{"formula": "InAlO3", "sg": "R3c, rhombohedral", "xc": "PET-MAD-S 1.6 (machine-learned potential)", "cell volume V (hexagonal axes, 30 atoms) [Å³]": 305.7}